DFT results

D022 Al$_3$Ta was studied in r2SCAN meta-GGA, where its intraband plasma frequency Ω$_p$ equals 1.9 eV, its root mean square electron velocity on the Fermi surface equals 0.31 ×10⁶ m/s, its DOS at E$_F$ summed over both spin channels equals 0.23 per eV per atom, its electron–phonon coupling constant λ equals 0.13, its transport e-ph coupling strength (λ$_{tr}$) equals 0.12 and its λ$_{tr}$-weighted median phonon energy equals 36 meV.
Within r2SCAN meta-GGA, monoclinic Ta$_2$Ti$_4$C$_5$ (#12) is found to have a calculated band-gap energy (incl. SOC) of 0.00 eV.
Within r²SCAN+U, CoMn2O4 (P41) is found to have an atomic volume of 10.8 A^3/atom.
a-(SiO$_2$)$_{0.22}$(ZrO$_2$)$_{0.18}$(ZnO)$_{0.06}$(TeO$_2$)$_{0.54}$ was studied in r²SCAN with HSE06's shift (remark: a learned potential made the glass), where its calculated Tauc bandgap E$_g$ equals 3.835 eV and its n at 633 nm equals 1.979.
monoclinic BiYCaSe$_4$ (#10) (absolute temperature 300 K) was studied in r²SCAN+rVV10, where its median group velocity v$_g$ of the heat carriers in the direction of maximum thermal conductivity equals 1.4 km/s and its median τ of heat-carrying phonons along the κ$_{max}$ direction equals 13 ps.
Within r²SCAN+rVV10, SrZnBi2 (I4/mmm) is found to have a second-highest principal plasma energy divided by the highest of 1, a solar absorptivity of a planar surface of 48 % and a visible light transmittance of a film 10 nm thick of 29.7 %.
The (010) facet of triclinic TaLi$_7$O$_6$ (#1) was studied in r2SCAN meta-GGA, where its surface energy equals 0.96 J/m^2.
Rh4Pt4Sn (I4/mmm) was studied in r2SCAN meta-GGA, where its orbital-resolved DOS at E$_F$ for Rh 4d (eV⁻¹ per Rh atom) equals 1.48, its orbital-resolved DOS at E$_F$ for Pt 5d (eV⁻¹ per Pt atom) equals 0.68, its orbital-resolved DOS at E$_F$ for Sn 5s (eV⁻¹ per Sn atom) equals 0.047 and its orbital-resolved DOS at E$_F$ for Sn 5p (eV⁻¹ per Sn atom) equals 0.10.
orthorhombic Ga$_4$Pt$_2$MgSr (#38) was studied in r2SCAN meta-GGA, where its bulk elastic modulus equals 78 GPa.
Within r2SCAN meta-GGA, orthorhombic Ag$_2$AlO$_4$B (#33) is found to have a ΔE$_f$ of -1.81 eV atom⁻¹.
Within r²SCAN shifted to the HSE06 gap, orthorhombic Al$_4$CaS$_7$ (#31) is found to have a direct absorption edge (α = 1 μm⁻¹) of 4.62 eV, a calculated energy difference ΔE (absorption onset minus band gap) of 0.27 eV, a direct absorption edge (α = 10 μm⁻¹) of 4.80 eV, an α$_{direct}$ at λ = 589 nm of 0.00 per μm and a limiting efficiency of a 0.5-micrometre-thick solar cell based on the direct absorption spectrum of 0.0 %.
The (10$\bar{1}$) facet of monoclinic SnC$_2$O$_4$ (#15) (top layer O, then O and C) was studied in r²SCAN+rVV10, where its average surface stress (f$_{xx}$ + f$_{yy}$)/2 (positive in tension) equals 0.1 N/m.
Within r2SCAN meta-GGA, tetragonal TiGaSbO$_6$ (#102) is found to have an rms thermal displacement of Ga atoms parallel to c at 298 K of 0.053 angstrom, a Ga RMS displacement ⊥ c at 298 K of 0.065 angstrom, an rms thermal displacement of Ti atoms parallel to c at 298 K of 0.055 angstrom, a Ti RMS displacement ⊥ c at 298 K of 0.066 angstrom, an rms thermal displacement of Sb atoms parallel to c at 298 K of 0.047 angstrom and a Sb RMS displacement ⊥ c at 298 K of 0.054 angstrom.
cubic AlBa$_3$O (#221) was studied in r2SCAN meta-GGA, where its shear elastic modulus equals 17 GPa and its E-modulus equals 45 GPa.
The N$_{S}$ defect in trigonal Zn$_4$CdS$_5$ (#156) (Wyckoff 1b, x = 1/3, y = 2/3, z = 0.39, at the chemical potential limit most favourable to the defect) was studied in r²SCAN with HSE06 band edges, where its E$_f$(q = 0, E$_F$ = E$_{VBM}$) equals 2.91 eV and its E$_f$(q = -1, E$_F$ = E$_{VBM}$) equals 3.14 eV.
Within r²SCAN+U shifted to the HSE06 gap, monoclinic NiSr$_2$TeO$_6$ (#14) is found to have a principal index of refraction at λ = 589 nm with vibration direction 45° from c of 1.98, a n (λ = 589 nm, E at 22° to b) of 1.98 and a refractive index at 589 nm in a direction 17° from the a axis of 1.99.